With r2SCAN+rVV10, we obtain for BaAgP in P63/mmc (at 300 K) a lattice thermal conductivity (a) of 4.3 W/(m K), a lattice thermal conductivity (b) of 4.3 W/(m K) and a lattice thermal conductivity (c) of 4.4 W/(m K). Calculations on barium tungsten oxide (Ba3W2O9) in No. 167 with r²SCAN yield a distance to the next valence band of 0.07 eV. Calculations on Sr3CdIrO6 in R-3c with r²SCAN yield an energy above hull of 0.0 meV/atom, a cohesive energy of 5.00 eV/atom, a density of 7.04 g/cm³ and a formation energy with spin-orbit coupling of -2.228 eV/atom. Calculations on barium gallium arsenide (BaGa2As2) in No. 10 with r²SCAN yield a formation energy of -0.79 eV/atom.